Computed values

Formula  Space group  Functional  Remark  Result
Li8N2Se  I4_1md  r²SCAN  -  cell volume (Z = 4) 488.0 Å³
WRu2  P-1  GGA-PBEsol  -  cell volume 85.96 Å³; number of atoms in the cell 6
Y3AlC3  Pnma  r²SCAN  -  cell volume (Z = 4) 438.8 Å³
Cu5Zn2Ge  I4/mmm  r²SCAN  -  cell volume 198.4 Å³; number of atoms in the cell 16
TlAlS2  C2/m  HSE  -  cell volume (Z = 4) 446.1 Å³
HfTiC  R3m  r²SCAN  -  cell volume (hexagonal axes) 538.6 Å³; number of atoms in the cell 36; volume per atom 14.96 Å³
MnFeO3  Ibca  r²SCAN+U  -  cell volume (Z = 16) 843.2 Å³; volume per atom 10.54 Å³
Mg10GeBi  C2  GGA-PBE  -  cell volume 549.4 Å³; number of atoms in the cell 24
BaAg2  Imma  GGA-PBEsol  -  cell volume 320.6 Å³; number of atoms in the cell 12
Ni2Te3O8  C2/c  r²SCAN+U  -  cell volume 740.0 Å³; number of formula units Z 4; volume per atom 14.23 Å³
LiAl4Sb4I  Pmn2_1  r²SCAN+rVV10  -  cell volume (20 atoms) 594.6 Å³
HgTaS2  P-6m2  r²SCAN+rVV10  -  cell volume (4 atoms) 85.60 Å³; volume per atom 21.40 Å³
Hf8Al2C3N3  P-3m1  GGA-PBE  -  cell volume (Z = 1) 228.0 Å³
Ge3Si3N8  R-3m  PET-OMat-S (machine-learned potential)  -  cell volume (hexagonal axes) 390.9 Å³; number of formula units Z 3; volume per atom 9.307 Å³
open-framework Si (Si24)  -  GGA-PBE  -  cell volume 527.5 Å³; number of atoms in the cell 24; volume per atom 21.98 Å³
YMoB4  P6/mmm  r²SCAN  -  cell volume (6 atoms) 60.45 Å³; volume per atom 10.08 Å³
V3Mo5  P4/mmm  GGA-PBEsol  -  cell volume (Z = 1) 114.8 Å³
Cr2ZnB  P6_3/mmc  r²SCAN  -  cell volume 90.18 Å³; number of formula units Z 2; volume per atom 11.27 Å³
YSc2MgPt2  P-3m1  r²SCAN  -  cell volume 122.6 Å³; number of atoms in the cell 6; volume per atom 20.44 Å³
rock-salt ZrC  Fm-3m  r²SCAN  -  cell volume (Z = 4) 104.6 Å³
IrGe  P213  HISS  -  cell volume (8 atoms) 112.8 Å³
RbNaFe2O4  I-4  r²SCAN  -  cell volume 243.2 Å³; number of formula units Z 2
hcp Re  P63/mmc  SG4  -  cell volume 29.11 Å³; number of atoms in the cell 2
alpha-Ga  -  r²SCAN+rVV10  -  cell volume (8 atoms) 150.9 Å³
UAsSe  P4/nmm  r²SCAN  -  cell volume (Z = 2) 138.5 Å³
MnFe4Si3  Cmcm  r²SCAN  -  cell volume 372.8 Å³; number of formula units Z 4
Ti6Zn4AlCd  C2/m  r²SCAN  doubtful  cell volume 385.1 Å³; number of formula units Z 2
Ti2CN  R-3m  PET-OMat-S (machine-learned potential)  -  cell volume (hexagonal axes) 118.9 Å³; number of atoms in the cell 12
MgNbVO2F8  Cm  BEEF-vdW  -  cell volume 413.8 Å³; number of formula units Z 2
Tc3Si  P4_2/n  r²SCAN  -  cell volume 443.2 Å³; number of formula units Z 8
AgCuAuI4  C2  GGA-PBEsol  -  cell volume 440.0 Å³; number of formula units Z 2
Y4Te3SeS3  C2  LDA  -  cell volume (Z = 2) 579.0 Å³